Simulation summary

Within PBEsol+DMFT, V2GaC (P63/mmc, No. 194) (ε_[1-100] = -1%, uniaxial) is found to have a calculated band gap of 0.00 eV.

C26H34N2O4 (P1, No. 1) was studied in HSE06, where its calculated minimum vertical gap between the valence and conduction bands equals 5.64 eV and its calculated fundamental gap including spin–orbit effects equals 5.63 eV.

Within HSE06, KIr(HF2)F4 (P1) is found to have a calculated minimum vertical gap between the valence and conduction bands of 2.47 eV.

Within r2SCAN, VFe2Al5 (I4/mmm) is found to have a net magnetic moment μ of 0.00 μB per atom.

Within HSE06, Sm2MgPtO6 (P21/c, No. 14) is found to have a maximum directional lattice thermal conductivity κ_lat at T = 300 K (BTE with HSE06 force constants) of 5.78 W/(m·K).

ScNb2Al4 (I4/mmm) was studied in r2SCAN, where its plasma frequency ωp equals 3.67 eV, its vF,rms equals 5.03 ×10⁵ m/s, its figure of merit ρ0λ equals 19.1 ×10⁻¹⁶ Ω m², its smallest intraband plasma frequency equals 3.59 eV, its largest intraband plasma frequency equals 3.83 eV and its product of resistivity and electron mean free path along the most favourable axis equals 17.5 ×10⁻¹⁶ Ω m².

Within HSE06, C22H16CoN14S2 (P-1, No. 2) is found to have a calculated minimum vertical gap between the valence and conduction bands of 3.53 eV.

Within r2SCAN, YZn3N3 (P63/mmc, No. 194) is found to have a Vzz at the Y nucleus of 0.80 ×10²¹ V/m² and an EFG asymmetry parameter η at the Y site of 0.00.

Electron carriers in BaCuSeF (P4/nmm, No. 129) was studied in HSE06 + spin-orbit coupling, where its S at carrier concentration 1e+18 cm⁻³ and T = 900 K equals -561 uV/K, its S at carrier concentration 1e+19 cm⁻³ and T = 900 K equals -364 uV/K, its S at carrier concentration 1e+20 cm⁻³ and T = 900 K equals -184 uV/K and its S at carrier concentration 1e+21 cm⁻³ and T = 900 K equals -74 uV/K.

Within HSE06, CuFe2GaTe4 (I-42m, No. 121) is found to have a heat of formation of -0.40 eV/atom.

Within HSE06 + spin-orbit coupling, electron carriers in Ti2GeO6 (Ibam, No. 72) is found to have a S at carrier concentration 1e+18 cm⁻³ and T = 900 K of -809 uV/K, a S at carrier concentration 1e+19 cm⁻³ and T = 900 K of -611 uV/K, a S at carrier concentration 1e+20 cm⁻³ and T = 900 K of -414 uV/K and a S at carrier concentration 1e+21 cm⁻³ and T = 900 K of -225 uV/K.

The Mössbauer hyperfine parameters of 121Sb in RbMgSbS3 (P21/m, No. 11) was studied in r²SCAN+rVV10, where its Sb isomer shift relative to InSb equals -6.72 mm/s, its eQV_zz(Sb) equals 10.29 mm/s, its Vzz at the Sb nucleus equals -23.5 ×10²¹ V/m² and its EFG asymmetry parameter η at the Sb site equals 0.06.

La4Sb3Se (P2/c, No. 13) was studied in r²SCAN+rVV10, where its N(EF) equals 0.31 per eV per atom.

Within r²SCAN+rVV10 shifted to the HSE06 gap, C3H6N14O2 (P-1) is found to have a n at 589 nm along the indicatrix axis 39° from the crystallographic c axis of 1.59, a n (λ = 589 nm, E at 34° to b) of 1.89 and a 589 nm refractive index along an indicatrix axis inclined at 36° to a of 1.98.

Within r2SCAN, Y2Pt2Ga (C2/c, No. 15) is found to have a real part ε1 of the complex permittivity for 633 nm light of -4.9 and an ε2 at 633 nm of 16.

Cu3PSe4 (copper selenophosphate) (P-43m, No. 215) (+1% (001) biaxial strain, out-of-plane dimension fixed) was studied in HSE06, where its strain energy equals 1.761 meV per atom and its average in-plane stress (σxx + σyy)/2 (tensile > 0) equals 1.319 GPa.

The Pt interstitial (Pt(i)) in a-Hf16.67Si16.67O66.67 (average over sites) was studied in HSE06 (remark: this method failed its lab check; a learned potential made the glass), where its (2+/3+) thermodynamic transition level above the valence band edge equals 0.31 eV, its (2+/3+) thermodynamic transition level below the conduction band edge equals 5.63 eV, its (+/2+) thermodynamic transition level above the valence band edge equals 2.44 eV, its (+/2+) thermodynamic transition level below the conduction band edge equals 3.50 eV, its (0/+) thermodynamic transition level above the valence band edge equals 2.48 eV and its (0/+) thermodynamic transition level below the conduction band edge equals 3.46 eV.

BaIrSi2 (R-3m, No. 166) was studied in r2SCAN, where its wavelength of the reflectance dip equals 430 nm and its dip reflectance equals 27 %.

Within r2SCAN, Ba3SrSi2S8 (C2, No. 5) is found to have a heat of formation of -1.85 eV/atom.

Within HSE06, Rb2Hf3O6(O2) (C2/m, No. 12) is found to have a heat of formation of -2.83 eV/atom.

TlOF (thallium oxyfluoride) (Pnma, No. 62) was studied in r2SCAN, where its hole eff. mass (b direction) equals 1.2 m0, its hole effective mass along a equals 2.1 m0 and its c-axis hole mass mh,c equals 11 m0.

MnP4O11 (P21/c, No. 14) (temp. 300 K) was studied in r²SCAN+U, where its κ_lat (b axis) equals 1.1 W/(m·K).

Within r2SCAN, Ti2TaGe (P4/mmm, No. 123) is found to have a mean interband ε″ (800–2500 nm) of 35.

Within r2SCAN, MnPd4Ag (Pmmm, No. 47) is found to have a dNN(Pd–Pd) of 2.70 Å, a first-neighbor distance r(Mn–Pd) of 2.75 Å and a first-neighbor distance r(Pd–Ag) of 2.80 Å.